Calculated properties

compound & symmetry & case & theory & remark & formation energy from the elements [eV per atom] & lab value \\
\hline
TlNbO3 & P4mm & - & MS2 & doubtful: it includes the strain energy of another functional's geometry & -2.09 & - \\
hexagonal Sr$_{10}$(AsO$_4$)$_6$(O$_2$) & No. 174 & - & r2SCAN+rVV10 & - & -2.53 & - \\
trigonal Ga$_3$AlN$_3$P & No. 156 & - & DFT-LDA & doubtful: it includes the strain energy of another functional's geometry & -0.55 & - \\
cubic WAl & No. 221 & - & RPA@r2SCAN & doubtful: it includes the strain energy of another functional's geometry & 0.36 & - \\
MnCoGa & I4mm & no spin & r2SCAN meta-GGA & - & 0.20 & - \\
Hg7S3SeTe3 & R3m & - & GGA-PBEsol & - & -0.14 & - \\
BaPr2Se3 & P-3m1 & - & r2SCAN+rVV10 & - & -2.21 & - \\
orthorhombic La$_3$BiSb$_2$ & No. 71 & - & r2SCAN+rVV10 & - & -1.45 & - \\
rhombohedral ordered Mg$_{0.4}$Cd$_{0.6}$S$_{0.8}$Se$_{0.2}$ & No. 160 & - & GGA-PBEsol & - & -0.92 & - \\
monoclinic ZrNb$_3$Ir$_6$ & No. 11 & - & r2SCAN meta-GGA & - & -0.66 & - \\
monoclinic In$_2$Al$_3$N$_4$Sb & No. 8 & - & r2SCAN meta-GGA & - & -0.57 & - \\
trigonal Mg$_2$CdO$_3$ & No. 164 & - & r2SCAN meta-GGA & - & -2.35 & - \\
monoclinic Na$_2$CrV$_2$Se$_6$ & No. 12 & - & r2SCAN meta-GGA & - & -1.04 & - \\
RbTl2AuO2 & Pnnm & - & r2SCAN+rVV10 & - & -0.76 & - \\
monoclinic Ag$_4$NiTe$_4$ & No. 14 & - & r2SCAN+rVV10 & - & -0.09 & - \\
Zr6NiBi2 & P-62m & - & r2SCAN meta-GGA & - & -0.44 & - \\
orthorhombic manganese(II) tetrafluoroborate (Mn(BF$_4$)$_2$) & No. 62 & - & r2SCAN+U & - & -3.07 & - \\
tetragonal MgZr$_2$Sn & No. 139 & - & r2SCAN meta-GGA & - & -0.36 & - \\
As$_2$S$_{0.312}$Se$_{2.688}$ & No. 14 & chemically disordered alloy & r2SCAN+rVV10 & - & -0.14 & - \\
β-Ga2O3 & C2/m & - & vdW-DF2 & - & -1.94 & formation enthalpy -1080 kJ/mol, or -2.24 eV/atom (298 K) \\
triclinic C$_6$H$_{12}$Cl$_2$HgN$_4$Se$_3$ & No. 2 & - & BEEF-vdW & doubtful: it includes the strain energy of another functional's geometry & -0.10 & - \\
monoclinic Li$_3$Ce$_2$MnS$_6$ & No. 12 & - & r2SCAN meta-GGA & - & -1.75 & - \\
rhombohedral LaCrH$_6$ & No. 166 & - & r2SCAN meta-GGA & not the ground state & -0.31 & - \\
Pd3Cu & I4/mmm & - & r2SCAN meta-GGA & - & -0.06 & - \\